* monoclinic NaSbS2 (C2/c): r2SCAN Na RMS displacement per axis at 0 K 0.076 angstrom, Sb RMS displacement per axis at 0 K 0.044 angstrom, S RMS displacement per axis at 0 K 0.059 angstrom